ZnSnSb2 [P-4m2] by MACE-MPA-0 (machine-learned potential) (remark: doubtful: it relaxed to a cell whose proportions differ from the given one's by over 8%) => unit cell volume 117.8 Å³, number of atoms in the cell 4